Simulation summary

Within r²SCAN+rVV10, a random solid solution of ZnS0.511Te0.489 in F-43m is found to have a mixing energy of 52.3 meV/atom, an interaction parameter of 0.419 eV per shared site, a density of 5.13 g/cm³ and a volume above Vegard's law of -0.2 %.

The (100) surface of Rh2Ge in Pnma (8.1 Å film) was studied in r2SCAN, where its mean distance to the nearest neighbour equals 2.476 Å, its distance between the film's outermost nuclei equals 7.386 Å and its shortest distance between two atoms equals 2.454 Å.

Within WC, ZrNb2N3 in P-6m2 is found to have a volume of 11 Å³ per atom.

In3P2As in P-3m1 (-1% [0001] uniaxial strain) was studied in PBEsol, where its density of states within about 0.2 eV of the Fermi level equals 0.469 states/eV per atom, its Drude plasma energy (mean over directions) equals 6.290 eV, its Drude plasma energy (in the basal plane) equals 6.278 eV, its Drude plasma energy (along c) equals 6.312 eV, its resistivity times mean free path, ρλ (mean over directions) equals 10.65 10⁻¹⁶ Ω m² and its resistivity times mean free path, ρλ (in the basal plane) equals 10.79 10⁻¹⁶ Ω m².

Rh8AuB5 in C2/m was studied in r2SCAN, where its interband ε2 (3 eV) equals 10 and its interband ε2 (5 eV) equals 9.6.

La3InO6 in Cmc21 was studied in r2SCAN, where its shear modulus equals 45.4 GPa, its Young's modulus equals 121 GPa, its Poisson ratio equals 0.33, its density equals 6.33 g/cm³, its hydrostatic bulk modulus equals 118 GPa and its universal anisotropy index equals 0.35.

Within r²SCAN+rVV10 with HSE06 band edges, a vacancy on the Ca sublattice in SrCaSe2 in P4/nmm (defect formation energy minimized over growth conditions) is found to have a formation energy with Fermi level in mid gap of 0.96 eV.

Within r²SCAN+rVV10 with HSE06 band edges, F-43m ZnS(100) on R-3m B6O(01-12) is found to have a valence offset (film less substrate) of -0.929 eV and a conduction offset (film less substrate) of -0.329 eV.